First-principles data

Sr3Co2O6 [R-3c]
functional: r2SCAN
volume of the conventional unit cell (hexagonal axes, Z = 6): 830.9 Å³

Na3Dy4Cu24PdO32 [Imm2]
functional: r²SCAN+U
conventional cell volume: 1379 Å³
number of atoms in the cell: 128

Lu11Y5O24 [P1]
functional: r2SCAN
volume of the conventional unit cell (Z = 1): 568.4 Å³

FrRbK2OI2 [I4mm]
functional: PBEsol
volume of the conventional unit cell (14 atoms): 537.6 Å³
volume per atom: 38.40 Å³

MgCd3Se2TeS [Pm]
functional: MACE-MPA-0+D3(BJ) (machine-learned potential)
cell volume V (8 atoms): 230.8 Å³

GaAl2Sb3 [P3m1]
functional: SevenNet-0+D3(BJ) (machine-learned potential)
conventional cell volume: 174.5 Å³
number of atoms in the cell: 6
volume per atom: 29.09 Å³

Co3Si3Ge [Cm]
functional: HSE06
unit cell volume: 175.1 Å³
number of formula units Z: 2

Li2MnV3O10 [Pm]
functional: PBE+U
conventional cell volume: 200.8 Å³
number of formula units Z: 1

KTaO3 [R3m]
functional: vdW-DF-C09
volume of the conventional unit cell (hexagonal axes): 190.5 Å³
number of atoms in the cell: 15

La3IrSb5 [P6_3/mcm]
functional: r²SCAN+rVV10
cell volume: 490.7 Å³
number of atoms in the cell: 18

HgMn3S2Te2 [R3m]
functional: r2SCAN
remark: not the ground state
volume of the conventional unit cell (hexagonal axes, Z = 3): 664.2 Å³

ordered Sn0.5Ge0.5Se [P4/mmm]
functional: LDA
unit cell volume (4 atoms): 94.22 Å³

CdBeSSe [P3m1]
functional: LDA
unit cell volume: 80.47 Å³
number of formula units Z: 1

ScNiH6 [R-3m]
functional: r2SCAN
cell volume V (hexagonal axes, 24 atoms): 157.4 Å³

KSr3Ir2Ta2O12 [Pn-3]
functional: r2SCAN
cell volume V: 502.0 Å³
number of atoms in the cell: 40

ordered Hf0.5Ti0.5O2 [P2/c]
functional: PBE
volume of the unit cell (12 atoms): 136.6 Å³

CrMoO4 [P-42_1m]
functional: r²SCAN+U
unit cell volume (12 atoms): 127.3 Å³
volume per atom: 10.61 Å³

ScGa5N6 [P3m1]
functional: LDA
volume of the conventional unit cell: 137.9 Å³
number of formula units Z: 1

LuZnAl [Imma]
functional: r2SCAN
cell volume V: 220.6 Å³
number of atoms in the cell: 12

zircon-type YAsO4 [I41/amd]
functional: PET-OMAD-S (machine-learned potential)
volume of the unit cell (Z = 4): 316.8 Å³
volume per atom: 13.20 Å³

Cd2Hg2ZnSe3S2 [Cm]
functional: PBEsol
cell volume V: 515.8 Å³
number of formula units Z: 2

BaMgF4 [Cmc2_1]
functional: r2SCAN
volume of the unit cell (Z = 4): 347.5 Å³

rhombohedral Pb2ScNbO6 [R3]
functional: r2SCAN
conventional cell volume (hexagonal axes, Z = 3): 408.9 Å³

AgAlCOCl4 [P-1]
functional: MACE-MPA-0+D3(BJ) (machine-learned potential)
volume of the unit cell (16 atoms): 405.0 Å³

CdPbSnS3 [Pmn2_1]
functional: rev-vdW-DF2
cell volume (12 atoms): 298.5 Å³

ZnTe [F-43m]
functional: Stillinger-Weber (force field)
unit-cell volume: 227.1 Å³
number of formula units Z: 4
volume per atom: 28.39 Å³

TmRh2Si [Cmcm]
functional: r2SCAN
unit cell volume (16 atoms): 274.7 Å³

AlIn2Ga2N5 [Immm]
functional: PBEsol
cell volume: 211.7 Å³
number of atoms in the cell: 20

RuCo [Pmma]
functional: BEEF-vdW
remark: doubtful
volume of the conventional unit cell (4 atoms): 49.18 Å³

Pt5PdGe2Si [Amm2]
functional: r2SCAN
unit cell volume: 271.0 Å³
number of formula units Z: 2
volume per atom: 15.06 Å³

Cu2BeS2 [P41212]
functional: r2SCAN
volume of the conventional unit cell: 322.0 Å³
number of atoms in the cell: 20
volume per atom: 16.10 Å³

ordered HgSe0.5Te0.5 [P4/mmm]
functional: LDA
unit cell volume (4 atoms): 97.14 Å³
volume per atom: 24.28 Å³